Computed values

crystal & space group & functional & a-axis resistivity at 300 K [micro-ohm cm] & ρ_c(300 K) [micro-ohm cm] \\
\hline
ErRh2Si2 & I4/mmm & r²SCAN & 25 & 12 \\